DFT results

According to r2SCAN, TaPd4Cu3 (I4/mmm) has an interband ε2 (0.5 eV) of 36, an interband ε2 (0.75 eV) of 21, an interband ε2 (1 eV) of 27, an interband ε2 (1.25 eV) of 29, an interband ε2 (1.5 eV) of 40 and an interband ε2 (2 eV) of 36.

According to r2SCAN, hexagonal CrNi5 (#189) has an interband ε2 (0.5 eV) of 124, an interband ε2 (0.75 eV) of 78, an interband ε2 (1 eV) of 74, an interband ε2 (1.25 eV) of 52, an interband ε2 (1.5 eV) of 39 and an interband ε2 (2 eV) of 24.

At the r2SCAN level, orthorhombic Sc5Si2Sn2 (#64) shows an interband ε2 (3 eV) of 13 and an interband ε2 (5 eV) of 9.9.

At the r2SCAN level, tetragonal Au4Pd3Y (#139) shows an interband ε2 (3 eV) of 13 and an interband ε2 (5 eV) of 6.2.

According to r2SCAN, orthorhombic Al3SnY2 (#25) has an interband ε2 (0.5 eV) of 21, an interband ε2 (0.75 eV) of 11, an interband ε2 (1 eV) of 12, an interband ε2 (1.25 eV) of 18, an interband ε2 (1.5 eV) of 25 and an interband ε2 (2 eV) of 25.

At the r2SCAN level, trigonal MgRh3Sc2 (#164) shows an interband ε2 (3 eV) of 7.8 and an interband ε2 (5 eV) of 13.

According to r2SCAN, tetragonal NiRu2Ti3 (#123) has an interband ε2 (3 eV) of 31 and an interband ε2 (5 eV) of 13.

According to r2SCAN, monoclinic AuLa6Ru2 (#12) has an interband ε2 (3 eV) of 13 and an interband ε2 (5 eV) of 8.0.

At the r2SCAN level, tetragonal Hf2N2Rh (#139) shows an interband ε2 (0.5 eV) of 7.5, an interband ε2 (0.75 eV) of 5.8, an interband ε2 (1 eV) of 3.3, an interband ε2 (1.25 eV) of 3.2, an interband ε2 (1.5 eV) of 3.6 and an interband ε2 (2 eV) of 4.0.

According to r2SCAN, orthorhombic Li5Pd6Sc (#65) has an interband ε2 (0.5 eV) of 27, an interband ε2 (0.75 eV) of 29, an interband ε2 (1 eV) of 24, an interband ε2 (1.25 eV) of 21, an interband ε2 (1.5 eV) of 20 and an interband ε2 (2 eV) of 19.

At the r2SCAN level, orthorhombic As4Sc3Y (#65) shows an interband ε2 (3 eV) of 12 and an interband ε2 (5 eV) of 8.1.

At the r2SCAN level, cubic AlGaLaY (#216) shows an interband ε2 (3 eV) of 14 and an interband ε2 (5 eV) of 4.4.

According to r2SCAN, hexagonal AcPt3Zn2 (#191) has an interband ε2 (3 eV) of 9.4 and an interband ε2 (5 eV) of 6.9.

At the r2SCAN level, monoclinic P3S4Y8 (#12) shows an interband ε2 (3 eV) of 4.6 and an interband ε2 (5 eV) of 5.7.

According to r2SCAN, tetragonal Ge4PdRh3Sr2 (#115) has an interband ε2 (3 eV) of 7.0 and an interband ε2 (5 eV) of 5.7.

At the r2SCAN level, trigonal Cu2P2Y (#164) shows an interband ε2 (0.5 eV) of 19, an interband ε2 (0.75 eV) of 9.4, an interband ε2 (1 eV) of 5.6, an interband ε2 (1.25 eV) of 5.4, an interband ε2 (1.5 eV) of 7.0 and an interband ε2 (2 eV) of 6.4.

According to r2SCAN, orthorhombic Mg2PdPt5 (#55) has an interband ε2 (0.5 eV) of 53, an interband ε2 (0.75 eV) of 40, an interband ε2 (1 eV) of 39, an interband ε2 (1.25 eV) of 32, an interband ε2 (1.5 eV) of 30 and an interband ε2 (2 eV) of 22.

At the r2SCAN level, rhombohedral AlCu4ScZn2 (#166) shows an interband ε2 (3 eV) of 13 and an interband ε2 (5 eV) of 6.5.

According to r2SCAN, rhombohedral Cu2Ir7LaY2 (#166) has an interband ε2 (3 eV) of 16 and an interband ε2 (5 eV) of 7.3.

At the r2SCAN level, orthorhombic Sm2Tl (#59) shows an interband ε2 (3 eV) of 13 and an interband ε2 (5 eV) of 6.0.

According to r2SCAN, tetragonal CaMgZn (#129) has an interband ε2 (3 eV) of 5.0 and an interband ε2 (5 eV) of 3.2.

According to r2SCAN, orthorhombic Al7LaZn5 (#44) has an interband ε2 (3 eV) of 13 and an interband ε2 (5 eV) of 3.7.

At the r2SCAN level, tetragonal Cu12Ge3Zn (#123) shows an interband ε2 (0.5 eV) of 89, an interband ε2 (0.75 eV) of 56, an interband ε2 (1 eV) of 45, an interband ε2 (1.25 eV) of 23, an interband ε2 (1.5 eV) of 12 and an interband ε2 (2 eV) of 5.7.

At the r2SCAN level, tetragonal AgPt4Sr2Zn3 (#115) shows an interband ε2 (3 eV) of 11 and an interband ε2 (5 eV) of 4.8.

According to r2SCAN, Ni7ZnSb2As2 (I4/mmm) has an interband ε2 (0.5 eV) of 110, an interband ε2 (0.75 eV) of 63, an interband ε2 (1 eV) of 56, an interband ε2 (1.25 eV) of 36, an interband ε2 (1.5 eV) of 30 and an interband ε2 (2 eV) of 17.

According to r2SCAN, ScZnGaGe (Pmmm) has an interband ε2 (0.5 eV) of 43, an interband ε2 (0.75 eV) of 35, an interband ε2 (1 eV) of 28, an interband ε2 (1.25 eV) of 31, an interband ε2 (1.5 eV) of 34 and an interband ε2 (2 eV) of 27.

At the r2SCAN level, IrZn3 (I4/mmm) shows an interband ε2 (0.5 eV) of 72, an interband ε2 (0.75 eV) of 41, an interband ε2 (1 eV) of 24, an interband ε2 (1.25 eV) of 16, an interband ε2 (1.5 eV) of 19 and an interband ε2 (2 eV) of 14.

According to r2SCAN, Bi3O3S (R-3) has an interband ε2 (3 eV) of 3.7 and an interband ε2 (5 eV) of 9.0.

At the r2SCAN level, HfGa2Ge (I4/mmm) shows an interband ε2 (3 eV) of 24 and an interband ε2 (5 eV) of 9.4.

At the r2SCAN+rVV10 level, rhombohedral Ac2Ni2Se (#166) shows an interband ε2 (3 eV) of 9.0 and an interband ε2 (5 eV) of 7.4.

At the r2SCAN level, monoclinic Ir4Pt2Rh3 (#12) shows an interband ε2 (0.5 eV) of 231, an interband ε2 (0.75 eV) of 114, an interband ε2 (1 eV) of 71, an interband ε2 (1.25 eV) of 54, an interband ε2 (1.5 eV) of 44 and an interband ε2 (2 eV) of 34.

At the r2SCAN level, tetragonal HfMgPd (#129) shows an interband ε2 (0.5 eV) of 29, an interband ε2 (0.75 eV) of 29, an interband ε2 (1 eV) of 19, an interband ε2 (1.25 eV) of 16, an interband ε2 (1.5 eV) of 19 and an interband ε2 (2 eV) of 21.